First-principles data

Within r²SCAN, B2 TiCo (at 600 K) is found to have a heat-carrier mean free path (median) of 21 nm, a median v_g of heat-carrying phonons of 2.7 km/s and a thermal-conductivity-weighted median phonon lifetime of 7.8 ps.
Ca2CuO2Cl2 (space group I4/mmm) (at 300 K) was studied in r²SCAN, where its heat-carrier mean free path (median) equals 5.5 nm, its median v_g of heat-carrying phonons equals 3.2 km/s and its thermal-conductivity-weighted median phonon lifetime equals 1.8 ps.
LaHfSbO6 (space group P312) (at 300 K) was studied in r²SCAN, where its heat-carrier mean free path (median) equals 29 nm, its median v_g of heat-carrying phonons equals 2.6 km/s and its thermal-conductivity-weighted median phonon lifetime equals 11 ps.
Within r²SCAN+U, MgFeF4 (space group Cmmm) (at 300 K) is found to have a heat-carrier mean free path (median) of 13 nm, a median v_g of heat-carrying phonons of 3.1 km/s and a thermal-conductivity-weighted median phonon lifetime of 4.0 ps.
Within r²SCAN+rVV10, Ba4P2S (space group Fd-3m) (at 300 K) is found to have a heat-carrier mean free path (median) of 25 nm, a median v_g of heat-carrying phonons of 1.6 km/s and a thermal-conductivity-weighted median phonon lifetime of 14 ps.
Nb5Si3 (space group I4/mcm) (at 300 K) was studied in r²SCAN, where its heat-carrier mean free path (median) equals 180 nm, its median v_g of heat-carrying phonons equals 3.9 km/s and its thermal-conductivity-weighted median phonon lifetime equals 47 ps.
ordered ZnTe0.2Se0.8 (space group I-4m2) (at 600 K) was studied in r²SCAN, where its heat-carrier mean free path (median) equals 49 nm, its median v_g of heat-carrying phonons equals 2.1 km/s and its thermal-conductivity-weighted median phonon lifetime equals 23 ps.
black P (at 300 K) was studied in r²SCAN+rVV10, where its heat-carrier mean free path (median) equals 100 nm, its median v_g of heat-carrying phonons equals 3.4 km/s and its thermal-conductivity-weighted median phonon lifetime equals 23 ps.